Sr2PuCl8 in C2/m, #12 by r2SCAN+U → magnetic moment 4.00 μB per formula unit
FePtCdPb in P4mm, #99 by PBEsol (remark: another spin order may be lower) → total magnetic moment per formula unit 2.67 μB
Sr4Nb3O10 in I4/mmm, #139 by r2SCAN+rVV10 → magnetic moment 0.00 μB/formula unit
Co3MnSiO7 in P63, #173 by r2SCAN → total magnetic moment 0.00 μB/formula unit
MgCd3Te4 in P-43m, #215 by r2SCAN+rVV10 → total spin moment 0.00 μB per formula unit
BaFeN2 in Cmce, #64 by r2SCAN → total spin moment 0.00 μB per formula unit
CsGeCl3 in Pm, #6 by HSEsol → magnetic moment per formula unit 0.00 μB
Sc2MnCuC in P4/mmm by PBEsol (remark: not the ground state) → magnetic moment 1.32 μB per formula unit
rock-salt CrN in Fm-3m, #225 by revPBE (remark: not the ground state) → total spin moment per formula unit 2.37 μB
CsGdHgSe3 in Cmcm by LDA (remark: in its own antiferromagnetic order) → magnetic moment per formula unit 0.00 μB
FePdAs in I-4m2 by r2SCAN → total spin moment per formula unit 0.00 μB
ErV in P-6m2, #187 by PBEsol (remark: another spin order may be lower) → magnetic moment per formula unit 2.84 μB